Computed values

crystal  space group  case  theory  remark  result
half-Heusler PdScSb  -  at 6 gigapascals  PBEsol  -  lowest zone-center optical phonon frequency (negative if imaginary) 190.0 cm⁻¹; lattice thermal conductivity (κxx + κyy + κzz)/3 at 300 K 20.04 W/m·K; isotropic average of the lattice thermal conductivity tensor at 300 K in the absence of isotopic disorder 20.56 W/m·K
orthorhombic ordered Mg0.5Cd0.5Te  Pmn21  -  LDA  doubtful: it includes the strain energy of another functional's geometry  E_f -0.6 eV/atom